Computed values

Q: What does r²SCAN+rVV10 give for PrMg2(111) on Ir3Si(101)?
A: The work of separation per unit area is 3.70 J m-2, the shortest distance across the interface is 2.63 Å and the work function difference (PrMg2 minus Ir3Si) is -1.92 eV.

Q: What does r²SCAN+rVV10 give for ZrS2(0001) on HfS2(0001)?
A: The work of separation per unit area is 0.317 J m-2, the shortest distance across the interface is 3.61 Å and the dipole potential step across the interface is 0.0651 eV.

Q: What does r²SCAN+rVV10 give for TiRu(110) on SrBiO3(10-1) (remark: this method failed a lab check: work of separation)?
A: The work of separation per unit area is 4.09 J m-2.

Q: What does r²SCAN+rVV10 give for Ca(110) on CoAl2O4(110) (remark: this method failed a lab check: work of separation)?
A: The work of separation per unit area is 2.28 J m-2.

Q: What does r²SCAN+rVV10 give for BaO2(001) on NaRhO2(10-14)?
A: The work of separation per unit area is 0.80 J m-2, the shortest distance across the interface is 2.08 Å and the dipole potential step across the interface is -0.58 eV.

Task: estimate the r²SCAN+rVV10 result for Ir2Si(010) on TiSi2(021) (Cmcm).
Answer: work of separation per unit area 3.99 J m-2, shortest distance across the interface 2.25 Å and work function difference (Ir2Si minus TiSi2) 0.30 eV

Task: estimate the r²SCAN+rVV10 result for SrSi6N8(100) on Ba2ZnAs2(010).
Answer: work of separation per unit area 1.66 J m-2, shortest distance across the interface 2.41 Å and dipole potential step across the interface 2.45 eV

Task: estimate the r²SCAN+rVV10 result for FePt(001) on LaRh2(100), coincidence cell 2.
Answer: work of separation per unit area 4.13 J m-2, shortest distance across the interface 2.56 Å and work function difference (FePt minus LaRh2) 0.641 eV

Task: estimate the r²SCAN+rVV10 result for hexagonal MoS2(0001) on SrZnO2(100).
Answer: work of separation per unit area 0.406 J m-2, shortest distance across the interface 2.46 Å and dipole potential step across the interface 0.702 eV

Task: estimate the r²SCAN+rVV10 result for P-4m2 AlGaAs2(112) [zincblende (110)] on F-43m BP(110).
Answer: work of separation per unit area 1.60 J m-2, shortest distance across the interface 2.07 Å and dipole potential step across the interface -1.00 eV

Q: What does r²SCAN+rVV10 give for F-43m BeS(110) on R-3 Ba2BiSbO6(11-20)?
A: The work of separation per unit area is 1.66 J m-2, the shortest distance across the interface is 1.56 Å and the dipole potential step across the interface is 2.03 eV.

Task: estimate the r²SCAN+rVV10 result for NiAl(110) on BaNb7O9(001).
Answer: work of separation per unit area 1.47 J m-2, shortest distance across the interface 2.13 Å and work function difference (NiAl minus BaNb7O9) 1.84 eV

Q: What does r²SCAN+rVV10 give for SnSb2Te4(0001) on SrGeTeO6(11-22)?
A: The work of separation per unit area is 0.32 J m-2, the shortest distance across the interface is 2.02 Å and the dipole potential step across the interface is -0.84 eV.

Task: estimate the r²SCAN+rVV10 result for the interface between W(110) and β-gallia-type Ga2O3(010) (remark: the interface didn't stay intact; this method failed a lab check: a work of adhesion's change between two substrates).
Answer: interface separation energy 3.02 J m-2, Wad (capped at 2γ_metal) 3.02 J m-2 and angle of contact 103 degrees

Q: What does r²SCAN+rVV10 give for cubic HfO2(111) on SrCaSi(001)?
A: The work of separation per unit area is 1.22 J m-2, the shortest distance across the interface is 2.23 Å and the dipole potential step across the interface is 0.874 eV.

Q: What does r²SCAN+rVV10 give for Ni(110) on MnSb(10-10)?
A: The work of separation per unit area is 2.89 J m-2, the shortest distance across the interface is 2.49 Å and the work function difference (Ni minus MnSb) is -0.09 eV.

Q: What does r²SCAN+rVV10 give for Hf2N2S(0001) on Te2O5(10-1), coincidence cell 2?
A: The work of separation per unit area is 1.40 J m-2, the shortest distance across the interface is 2.00 Å and the dipole potential step across the interface is -0.410 eV.

Q: What does r²SCAN+rVV10 give for B4C(010) on PbSe(100)?
A: The work of separation per unit area is 2.18 J m-2 and the shortest distance across the interface is 2.01 Å.

Task: estimate the r²SCAN+rVV10 result for Fm-3m GeTe(100) on C2/m Ga2O3(100).
Answer: work of separation per unit area 0.47 J m-2, shortest distance across the interface 3.11 Å and dipole potential step across the interface -0.62 eV

Q: What does r²SCAN+rVV10 give for the interface between RuAl(110) and Sr-terminated SrHfO3(101) (remark: this method failed a lab check: a work of adhesion's change between two substrates)?
A: The interface separation energy is 1.11 J m-2, the Wad (capped at 2γ_metal) is 1.11 J m-2 and the angle of contact is 126 degrees.

Q: What does r²SCAN+rVV10 give for MgAu(110) on Si2N2O(010) (remark: this method failed a lab check: work of separation)?
A: The work of separation per unit area is 1.79 J m-2.

Task: estimate the r²SCAN+rVV10 result for R-3 CrBr3(0001) on Fm-3m Cs2GeF6(111).
Answer: work of separation per unit area 0.182 J m-2, shortest distance across the interface 3.41 Å and dipole potential step across the interface 0.229 eV

Task: estimate the r²SCAN+rVV10 result for CaMg2Sb2(0001) on K3Bi(0001).
Answer: work of separation per unit area 0.56 J m-2, shortest distance across the interface 2.83 Å and dipole potential step across the interface 1.16 eV

Q: What does r²SCAN+rVV10 give for Fm-3m Ag(110) on Fm-3m HfO2(110) (remark: this method failed a lab check: work of separation)?
A: The work of separation per unit area is 0.920 J m-2.

Q: What does r²SCAN+rVV10 give for LaYO3(110) on InGaN2(100) [wurtzite (11-20)]?
A: The work of separation per unit area is 1.92 J m-2, the shortest distance across the interface is 1.88 Å and the dipole potential step across the interface is -2.57 eV.

Q: What does r²SCAN+rVV10 give for P42/mnm RuIn3(101) on Pmc21 ScAlN2(110) [wurtzite (10-10)]?
A: The work of separation per unit area is 1.67 J m-2, the shortest distance across the interface is 2.14 Å and the dipole potential step across the interface is 1.47 eV.

Q: What does r²SCAN+rVV10 give for F-43m InP(110) on P-4m2 InGaAs2(100) [zincblende (110)], fit 3?
A: The work of separation per unit interface area is 0.92 J m-2, the minimum film–substrate interatomic distance is 2.35 Å and the potential energy step across the interfacial dipole layer is -0.11 eV.

Q: What does r²SCAN+rVV10 give for Cd(0001) on Na2O(111), coincidence cell 2 (remark: this method failed a lab check: work of separation)?
A: The work of separation per unit area is 0.486 J m-2.

Task: estimate the r²SCAN+rVV10 result for ScCl3(0001) on Ge2Sb2Te5(0001).
Answer: work of separation per unit area 0.18 J m-2, shortest distance across the interface 3.64 Å and dipole potential step across the interface 0.01 eV

Q: What does r²SCAN+rVV10 give for P63/mmc Er(0001) on I4/mmm Pa(110)?
A: The work of separation per unit area is 2.53 J m-2, the shortest distance across the interface is 3.05 Å and the work function difference (Er minus Pa) is -0.405 eV.

Q: What does r²SCAN+rVV10 give for Fm-3m SrF2(110) on Pnma MoO3(100), fit 2?
A: The work of separation per unit area is 0.238 J m-2, the shortest distance across the interface is 2.71 Å and the dipole potential step across the interface is 0.161 eV.

Task: estimate the r²SCAN+rVV10 result for CaTiO3(100) on ScPdSb(110), coincidence cell 2.
Answer: work of separation per unit area 1.51 J m-2, shortest distance across the interface 1.93 Å and dipole potential step across the interface -0.325 eV